Task: estimate the DFT (PBEsol) result for Cu2HgSnSTe3 (space group Cm).
Answer: mean atomic volume 27 Å3/atom

Q: What does r2SCAN meta-GGA give for Nb4Ni2In5 (space group P2/m)?
A: The optical reflectivity R at 450 nm is 52 %, the optical reflectivity R at 550 nm is 53 %, the optical reflectivity R at 633 nm is 54 % and the optical reflectivity R at 650 nm is 54 %.

Task: estimate the HSEsol result for Ti16Ge8O47Se (space group P1).
Answer: computed E_g^SOC 3.87 eV, ρ_calc 2.62 g/cm3 and energy relative to competing phases 132 meV per atom

Task: estimate the r2SCAN+U result for AgCoF3 (space group P-1).
Answer: elastic constant C24 0.8 GPa, elastic constant C25 -4.1 GPa, elastic constant C26 0.3 GPa, elastic constant C34 0.1 GPa, elastic constant C35 -2.1 GPa and elastic constant C36 -1.1 GPa

Task: estimate the HSE06 + spin-orbit coupling result for mobile electrons in beta-PtO2 (space group Pnnm).
Answer: thermoelectric power at 900 K and a carrier density of 1e+18 cm⁻³ -839 μV K⁻¹, thermoelectric power at 900 K and a carrier density of 1e+19 cm⁻³ -641 μV K⁻¹, thermoelectric power at 900 K and a carrier density of 1e+20 cm⁻³ -443 μV K⁻¹ and thermoelectric power at 900 K and a carrier density of 1e+21 cm⁻³ -245 μV K⁻¹

Q: What does r2SCAN meta-GGA give for LaNiIn (space group Pnma)?
A: The La 5d orbital occupancy per atom is 2.3, the band center ε_5d − E_F of occupied La states is -2.30 eV, the La 4f orbital occupancy per atom is 0.2, the band center ε_4f − E_F of occupied La states is -1.55 eV, the Ni 3d orbital occupancy per atom is 8.9 and the band center ε_3d − E_F of occupied Ni states is -1.84 eV.

Task: estimate the r2SCAN meta-GGA result for Ti2GaSi (space group P21/m).
Answer: real dielectric function ε_1(633 nm) 5.2 and imaginary relative permittivity (2nk) at 633 nm 21

Task: estimate the r2SCAN with spin-orbit coupling, by independent particles and with the shift to HSE06's gap result for Bi2Ti2O7 (space group I-42d) (gap: HSE06, wavelength: 589, thickness: 500).
Answer: polarization anisotropy of the absorption onset with spin-orbit coupling 0.00 eV, linear absorption coefficient at a wavelength of 589 nm including spin-orbit effects 0 per μm, maximum theoretical photovoltaic efficiency of a 500 nm thick absorber layer including spin-orbit coupling 0.9 %, ε_∞ (IPA+SOC) 6.42 and constringence including spin-orbit effects 13.1

Q: What does r2SCAN meta-GGA give for Ta3Nb4 (space group I4/mmm)?
A: The reflectance dip wavelength is 570 nm and the dip reflectivity R_dip is 45 %.

Q: What does r2SCAN meta-GGA give for SrTe3 (space group P-421m)?
A: The electron band mass is 0.37 m_0.

Q: What does r2SCAN+U+rVV10 give for NaMn5Br12 (space group C2/m)?
A: The electron band mass is 33.00 m_0.

Task: estimate the r2SCAN+rVV10 result for P2Te (space group C2/m).
Answer: absorption cross section per particle volume (C_abs/V) for a small sphere immersed in water, 400 to 700 nm 14 μm²/μm³ and absorption cross section per particle volume (C_abs/V) for a small sphere immersed in water, 700 to 1350 nm 5.5 μm²/μm³

Task: estimate the HSE06 with spin-orbit coupling where it matters, at 300 K result for GeSi2As3 (space group P63/mcm).
Answer: hole density-of-states effective mass (HSE06) 0.37 m_0

Task: estimate the HSE06 hybrid DFT result for SrMn2(PO4)2(100) (space group P-1) (SrMn-terminated, with O, O, O, O and MnPO3 beneath, from the bulk band edges).
Answer: surface ionization potential 6.7 eV

Task: estimate the PBE0 result for an Y atom occupying an Al lattice site neighboring an Al-site vacancy in w-AlN (remark: Y_Al–v_Al can rearrange into a lower defect; v_Al can rearrange into a lower defect).
Answer: binding energy (Y_Al^{0} + V_Al^{0} -> (Y_Al–V_Al)^{0}, isolated defects minus complex) 0.21 eV, binding energy (Y_Al^{0} + V_Al^{-1} -> (Y_Al–V_Al)^{-1}, isolated defects minus complex) 0.54 eV, binding energy (Y_Al^{0} + V_Al^{-2} -> (Y_Al–V_Al)^{-2}, isolated defects minus complex) 0.65 eV and binding energy (Y_Al^{0} + V_Al^{-3} -> (Y_Al–V_Al)^{-3}, isolated defects minus complex) 0.66 eV

Q: What does PBEsol+DMFT give for ScV2 (space group I4/mmm)?
A: The largest paramagnetic-state d-shell local moment at long times is 0.225 μB, the highest instantaneous on-site magnetic moment of the d electrons is 1.953 μB and the QP mass enhancement is 1.268.

Task: estimate the SCAN result for InVO4 (space group Cmcm).
Answer: C33 155 GPa, C44 48.7 GPa and C66 36.7 GPa

Task: estimate the DFT-LDA result for OsOCl2 (space group Immm).
Answer: mean density of states in a window of roughly ±0.2 eV centred on E_F 0.221 states/eV per atom and average Fermi velocity 8.062 10⁵ m/s

Q: What does r2SCAN meta-GGA give for LiSb3O8 (space group P21/c)?
A: The bulk elastic modulus is 140 GPa.

Q: What does r2SCAN meta-GGA give for NaSbF6 (space group Fm-3m)?
A: The elastic constant C11 is 65.8 GPa, the elastic constant C12 is 5.3 GPa and the elastic constant C44 is 4.4 GPa.

Task: estimate the r2SCAN meta-GGA result for LaMg2Al (space group F-43m).
Answer: CIE 1976 lightness 84, a* (CIELAB colour) -2, colour coordinate b* -5 and chroma in the CIE L*a*b* colour space 6

Task: estimate the optB88-vdW result for Ta2WV2C5 (space group P3m1).
Answer: mean density of states in a window of roughly ±0.2 eV centred on E_F 0.804 states/eV per atom

Q: What does r2SCAN meta-GGA give for CsAs4N3O6 (space group P6/mmm) (+1.8% shear strain between [1-100] and [11-20])?
A: The E(ε) − E(0) is 0.763 meV per atom and the shear stress is 0.752 GPa.

Task: estimate the r2SCAN meta-GGA result for Rb4Nd3ErO8 (space group R-3m).
Answer: conduction-band density-of-states effective mass 1.0 m_0, effective density of states in the conduction band at room temperature 2.6e+19 cm^-3 and energy difference between the first and second conduction bands 0.00 eV